{"compound": "K3Yb(BO3)2", "space_group": "Pnnm", "method": "r2SCAN meta-GGA", "hole mass (along b) [m_e]": 3.1, "hole mass (along c) [m_e]": 4.4, "hole mass (along a) [m_e]": 19}
{"compound": "Ag8 Cr3 I2 O12", "space_group": "P6_3/m", "method": "r2SCAN meta-GGA", "hole mass (in the ab plane) [m_e]": 2.4, "hole mass (along c) [m_e]": 2.3}
{"compound": "Mg1 Mn2 O6 W1", "space_group": "P2_1/c", "method": "r²SCAN+U", "hole mass (at 8° from a) [m_e]": 4.1, "hole mass (at 8° from the normal to the ab plane) [m_e]": 5.6, "hole mass (along b) [m_e]": 7.1}
{"compound": "CmSiBO5", "space_group": "P3_1", "method": "r2SCAN meta-GGA", "hole mass (in the ab plane) [m_e]": 11, "hole mass (along c) [m_e]": 6.7}
{"compound": "Cu3 Fr1 S2", "space_group": "P-3m1", "method": "r²SCAN+rVV10", "hole mass (in the ab plane) [m_e]": 0.73, "hole mass (along c) [m_e]": 2.6}
{"compound": "Ba3ZnSb2O9", "space_group": "P-3m1", "method": "r2SCAN meta-GGA", "hole mass (in the ab plane) [m_e]": 1.8, "hole mass (along c) [m_e]": 4.3}
{"compound": "Mg2PaN3", "space_group": "Immm", "method": "r2SCAN meta-GGA", "hole mass (along a) [m_e]": 0.49, "hole mass (along c) [m_e]": 0.59, "hole mass (along b) [m_e]": 3.1}
{"compound": "Na5InO4", "space_group": "Pmmn", "method": "r2SCAN meta-GGA", "hole mass (along a) [m_e]": 4.7, "hole mass (along b) [m_e]": 10, "hole mass (along c) [m_e]": 21}
{"compound": "Tl5LaS4", "space_group": "C2/m", "method": "r²SCAN+rVV10", "hole mass (along b) [m_e]": 0.25, "hole mass (at 7° from the normal to the ab plane) [m_e]": 0.31, "hole mass (at 7° from a) [m_e]": 1.8}
{"compound": "HfGeS4", "space_group": "Cmc21", "method": "r²SCAN+rVV10", "hole mass (along c) [m_e]": 0.30, "hole mass (along b) [m_e]": 0.90, "hole mass (along a) [m_e]": 1.2}
{"compound": "Cr2 Fe3 Ni1 O24 P6", "space_group": "P1", "method": "r²SCAN+U", "hole mass (at 4° from [01−1]) [m_e]": 18, "hole mass (at 17° from a) [m_e]": 44}
{"compound": "K1 O8 Os1 P2", "space_group": "R-3", "method": "r2SCAN meta-GGA", "hole mass (in the ab plane) [m_e]": 4.2}